DFT results

DFT (PBE) gives Na2Gd6C3F8 [P-3m1] a net magnetisation per formula unit of 0.00 μ_B.